At the r2SCAN+rVV10 level, Mn2O5P (C2/c, No. 15) shows a unit cell volume of 362.6 Å³ and a number of atoms in the cell of 32. At the DFT-r2SCAN level, CuTi2ScB5 (P-3m1, No. 164) shows a unit-cell volume of 180.0 Å³ and a number of formula units Z of 2. According to r2SCAN+U, MoCu2O4 (R-3, No. 148) has a unit cell volume (hexagonal axes, Z = 18) of 1842 Å³. At the AM05 level, Pb4(BO3)2(SO4) (P21/c) shows a unit-cell volume of 1023 Å³ and a number of formula units Z of 4. At the DFT-r2SCAN level, AlIn4SbP4 (Imm2, No. 44) shows a unit cell volume of 526.2 Å³, a number of atoms in the cell of 20 and a volume per atom of 26.31 Å³. According to DFT-r2SCAN, CuFe(CO3)2 (R-3) has a unit cell volume (hexagonal axes, 30 atoms) of 282.6 Å³. At the DFT-r2SCAN level, Ti5Si3 (P63/mcm, No. 193) shows a cell volume V of 245.4 Å³ and a number of formula units Z of 2. At the PET-OMat-S (machine-learned potential) level, V2O5 (Pmm2, No. 25) shows a cell volume V (Z = 2) of 154.6 Å³ and a volume per atom of 11.04 Å³. At the DFT-r2SCAN level, NbLaSr2O6 (C2/m, No. 12) shows a cell volume V (Z = 2) of 303.6 Å³. According to DFT-r2SCAN, La4CaN4 (I4/m, No. 87) has a volume of the conventional unit cell (Z = 2) of 366.1 Å³. At the DFT-PBEsol level, BiHgRbBr6 (P312, No. 149) shows a unit cell volume of 344.8 Å³ and a number of atoms in the cell of 9. At the DFT-PBEsol level, AlTlS2 (I-4m2, No. 119) shows a cell volume (8 atoms) of 178.8 Å³. According to GFN1-xTB (tight binding), Ge2Si3 (C2/m, No. 12) has a unit-cell volume (20 atoms) of 457.6 Å³ and a volume per atom of 22.88 Å³. At the DFT-PBEsol level, PtIr3Cu6 (P-6m2, No. 187) shows a unit cell volume of 129.2 Å³, a number of atoms in the cell of 10 and a volume per atom of 12.92 Å³. According to DFT-r2SCAN, alpha-Mn2O3 (Pbca, No. 61) has a cell volume V of 838.4 Å³ and a number of formula units Z of 16. At the MACE-MPA-0 (machine-learned potential) level, ZrCu (Cm, No. 8) shows a volume of the conventional unit cell of 284.6 Å³ and a number of formula units Z of 8. At the DFT-PBE level, Co3Bi2Te2 (C2/m) shows a volume of the conventional unit cell (28 atoms) of 644.1 Å³. According to r2SCAN+rVV10, InAgLa2Se3S2 (Cmc21, No. 36) has a unit-cell volume (Z = 4) of 860.0 Å³. According to EAM (force field), Co8Fe (I4/mmm, No. 139) has a volume of the unit cell (18 atoms) of 201.6 Å³. According to DFT-r2SCAN, wurtzite-derived WZn3N4 has a volume of the unit cell (Z = 2) of 195.9 Å³. According to DFT-r2SCAN, ZnCdCu2O4 (P4/mmm, No. 123) has a unit cell volume of 83.67 Å³, a number of atoms in the cell of 8 and a volume per atom of 10.46 Å³. At the DFT-PBEsol level, VTaSc2O8 (I-4, No. 82) shows a unit cell volume of 253.0 Å³, a number of formula units Z of 2 and a volume per atom of 10.54 Å³. According to LC-ωPBE, IrRbS2 (R-3m, No. 166) has a cell volume (hexagonal axes, 12 atoms) of 243.8 Å³ and a volume per atom of 20.32 Å³. According to DFT-r2SCAN, SrBaSbO3N (Imm2, No. 44) has a cell volume (Z = 2) of 216.0 Å³.